{"formula": "Co₅Li₄O₁₂Sn", "sg": "C2/m", "xc": "r2SCAN+U", "mean Bader basin volume (Li) [Å³]": 3.0, "mean Bader basin volume (Co) [Å³]": 7.1, "mean Bader basin volume (Sn) [Å³]": 9.6, "mean Bader basin volume (O) [Å³]": 12.3}
{"formula": "NiPd₆Ti₂", "sg": "Fmmm", "xc": "DFT-r2SCAN", "remark": "metallic, and in good metals electrons carry most of the heat", "bulk over shear modulus": 2.87, "longitudinal sound speed [km/s]": 5.09, "transverse sound speed [km/s]": 2.48, "mean sound speed [km/s]": 2.79, "Debye temperature [K]": 340, "minimum lattice thermal conductivity [W/(m K)]": 0.94}
{"formula": "Cu₃FeSe₄", "sg": "P4̄3m", "xc": "DFT-r2SCAN", "formation energy [eV per atom]": -0.3}
{"formula": "NiSbAsO6", "sg": "P-31c", "xc": "r2SCAN+U", "rms displacement at 298 K (Ni, c) [Å]": 0.072, "rms displacement at 298 K (Ni, perpendicular to c) [Å]": 0.069, "rms displacement at 298 K (Sb, c) [Å]": 0.067, "rms displacement at 298 K (Sb, perpendicular to c) [Å]": 0.050, "rms displacement at 298 K (As, c) [Å]": 0.061, "rms displacement at 298 K (As, perpendicular to c) [Å]": 0.052}
{"formula": "HK₃O₈Se₂", "sg": "C2/c", "case": "p-type transport", "xc": "r2SCAN + spin-orbit coupling", "remark": "The holes are so heavy that they may hop rather than move in bands, which the calculation assumes", "Seebeck coefficient at 600 K (doping 1e+18 per cm³) [μV/K]": 781, "Seebeck coefficient at 600 K (doping 1e+19 per cm³) [μV/K]": 582, "Seebeck coefficient at 600 K (doping 1e+20 per cm³) [μV/K]": 384, "Seebeck coefficient at 600 K (doping 1e+21 per cm³) [μV/K]": 192}
{"formula": "O₈Pb₂SiSn", "sg": "C2/m", "xc": "DFT (LDA)", "lowest optical phonon at the zone centre (negative if imaginary) [cm⁻¹]": 67.37}
{"formula": "Ge(100) [Fd3̄m] on HfO₂(001) [P4₂/nmc]", "xc": "r2SCAN+rVV10", "work of separation [J/m²]": 0.921, "shortest distance across [Å]": 1.93, "interface dipole [eV]": 0.223}
{"formula": "Bi₃S₉Sb₂Sc", "sg": "P3m1", "xc": "vdW-DF2", "volume [Å³ per atom]": 27}
{"formula": "Pd₁₄ScTe", "sg": "P4/mmm", "xc": "DFT-r2SCAN", "electrons per atom (filled shells, Sc 3d)": 1.6, "band centre from the Fermi level (filled shells, Sc 3d) [eV]": -2.75, "electrons per atom (filled shells, Pd 4d)": 9.3, "band centre from the Fermi level (filled shells, Pd 4d) [eV]": -2.54, "electrons per atom (filled shells, Te 5s)": 1.7, "band centre from the Fermi level (filled shells, Te 5s) [eV]": -12.68}
{"formula": "Im-3m Ir3Ge7(100) on I41/amd YSi2(001)", "xc": "r2SCAN+rVV10", "shortest distance across [Å]": 2.46}
{"formula": "Cr₃RbS₅", "sg": "C2/m", "case": "T = 600 K", "xc": "DFT-r2SCAN", "cubic forces at classical thermal displacements percent of harmonic": 23, "four phonon percent of heat carrying phonons scattering": 16, "tunnelling percent of conductivity": 9}
{"formula": "MgMn2(BO3)2", "sg": "R-3", "xc": "r2SCAN+U", "elastic constant (C15) [GPa]": 2.3}